{"compound": "SiO₂(amorphous)/HfO₂(largely crystalline) with a layer of GeO_x containing 10.9×10¹⁴ cations/cm²", "method": "r2SCAN with HSE06's opening", "remark": "a learned potential made the glass; this method failed its lab check", "calculated slab gap [eV]": 4.519}
{"compound": "amorphous SiO₂/largely crystalline HfO₂ with a layer of Nb-Tb oxide containing 50% Nb and 50% Tb", "method": "r2SCAN with HSE06's opening", "remark": "a learned potential made the glass; 4f levels left out", "calculated slab gap [eV]": 4.361}
{"compound": "amorphous SiO2/largely crystalline HfO2 with an oxide layer of 75% Ga and 25% Mo", "method": "r2SCAN with HSE06's opening", "remark": "a learned potential made the glass", "calculated slab gap [eV]": 3.572}